DFT results

- Tm₂Cu(SO₄)₂(TeO₃)₂ in No. 2: HSE optical permittivity ε_opt 3.32, n 1.82, optical birefringence 0.117, sub-bandgap reflectance 0.085, clamped-ion polarisability 28.4 Å³ per formula unit
- Ba2TaN3 in C2/c: HSE optical permittivity ε_opt 5.35, n 2.31, optical birefringence 0.055, sub-bandgap reflectance 0.157, clamped-ion polarisability 17.2 Å³ per formula unit
- 1T-SnSeS: HSE optical permittivity ε_opt 7.52, n 2.74, optical birefringence 0.514, sub-bandgap reflectance 0.217, clamped-ion polarisability 12.1 Å³ per formula unit
- BaRuSbO6 in P312: HSE optical permittivity ε_opt 4.15, n 2.04, optical birefringence 0.357, sub-bandgap reflectance 0.117, clamped-ion polarisability 17.0 Å³ per formula unit
- CsAuBr2F in I4/mmm: r2SCAN shifted to the HSE06 gap + SOC optical permittivity ε_opt 39.0, double refraction at long wavelengths 5.730, birefringence at a wavelength of 589 nm 1.267, direct optical absorption onset E_onset at 1 μm⁻¹ 0.39 eV, calculated absorption onset relative to the band gap 0.01 eV
- rhombohedral scandium fluoride in No. 167: r²SCAN optical permittivity ε_opt 2.15, ionic permittivity 5.35, n 1.47, optical birefringence 0.003, sub-bandgap reflectance 0.036, clamped-ion polarisability 4.22 Å³ per formula unit [expt.: ScF3 (Pm-3m): refractive index 1.401 (at 589 nm, only one index listed)]
- Bi₁₂GeO₂₀ in No. 197: GGA-PBE optical permittivity ε_opt 6.17
- Mg₃AsP in No. 11: r2SCAN and r2SCAN+rVV10 optical permittivity ε_opt 6.35, ionic permittivity 4.59, n 2.52, optical birefringence 0.100, sub-bandgap reflectance 0.187, clamped-ion polarisability 18.7 Å³ per formula unit